Computed values

With r2SCAN, we obtain for K3Ta12O31 (Pm) a net moment per formula unit of 0.00 μB. With r2SCAN, we obtain for Al3Co2Ir (#123) a total magnetic moment of 0.00 μB per formula unit. Calculations on BaKMnO4 (#62) with r²SCAN+U yield a total magnetic moment of 2.00 μB/formula unit. Calculations on Sc4BiS2 (Cmcm) with r2SCAN yield a net moment per formula unit of 0.00 μB. Calculations on Bi2Se3 (C2/m) with r²SCAN+rVV10 yield a magnetic moment of 0.00 μB/formula unit. With LDA, we obtain for Hf2ZrTiCl12 (P-31m) (remark: doubtful: the k-mesh, or the interpolation on it, may be too coarse; another spin order may be lower) a magnetic moment per formula unit of 0.64 μB. With r²SCAN+rVV10, we obtain for ThIr3Ge2 (P6/mmm) a total magnetization of 0.00 μB per formula unit. Calculations on K3NaP2O6F2 (P-3m1) with HSE06 yield a total magnetization per formula unit of 0.00 μ_B. With r²SCAN+rVV10, we obtain for F4RbSc (#36) a total magnetization per formula unit of 0.00 μ_B. Calculations on Au2Pt3 (#166) with r2SCAN (remark: the magnetic order is undecided) yield a total magnetic moment per formula unit of 0.87 μB. Calculations on Mn2Fe5Al (I4/mmm) with PBEsol+SOC yield a net magnetic moment of 9.62 μB/formula unit. With r2SCAN, we obtain for Se4V3 (#12) (remark: doubtful; other calculations of this phase find no net moment) a magnetic moment per formula unit of 2.07 μB. Calculations on HfSe5 (#63) with vdW-DF3-opt2 yield a total magnetic moment of 0.00 μB/formula unit. Calculations on Au5Cs7O2 (#71) with r²SCAN+rVV10 yield a magnetic moment per formula unit of 0.00 μB. Calculations on BaNi2O7Pb2 (#139) with PBEsol (remark: not the ground state) yield a magnetic moment of 3.39 μB/formula unit. Calculations on Ho4GeO4 (Cmmm) with PBE (remark: 4f moments left out) yield a net magnetic moment of 0.00 μB/formula unit. With r2SCAN, we obtain for BTiW (#12) a total magnetic moment of 0.00 μB per formula unit. Calculations on Mg2Ni3Ta (#164) with r2SCAN yield a magnetic moment of 0.00 μB per formula unit. Calculations on spinel Lu2MnS4 with PBE (remark: other calculations of this phase find no net moment) yield a total spin moment of 5.00 μB/formula unit. Calculations on CeHSe (#194) with PBE yield a magnetic moment of 1.00 μB/formula unit. With PBE, we obtain for Mo4CrNiP6 (C2/m) a magnetic moment of 0.00 μB per formula unit. Calculations on COSc2 (#141) with r2SCAN yield a magnetic moment per formula unit of 0.00 μB. With revPBE, we obtain for AlCoRuSn (#99) a magnetic moment of 0.41 μB/formula unit. Calculations on C2GdMo (#62) with r2SCAN (remark: the magnetic order is undecided) yield a magnetic moment of 0.00 μB/formula unit. Calculations on As4CaCo4La (#123) with r2SCAN yield a total magnetic moment of 3.75 μB/formula unit. Calculations on Ac5Sn4 (Cmce) with r2SCAN yield a magnetic moment per formula unit of 0.81 μB. With PBE, we obtain for Ca2IN (#166) a magnetic moment of 0.00 μB per formula unit. Calculations on BaYMgO2(BO3) (P4bm) with r2SCAN yield a net magnetic moment of 0.00 μB per formula unit. With r2SCAN, we obtain for BiLuMgRu (#216) a magnetic moment of 0.00 μB/formula unit. Calculations on FO5Ti2Y (#11) with r2SCAN yield a total spin moment of 0.00 μB/formula unit. Calculations on tetragonal Si2W (#139) with r2SCAN yield a total magnetic moment of 0.00 μB per formula unit. With r2SCAN, we obtain for O4PtZn2 (#65) a total spin moment of 0.00 μB/formula unit.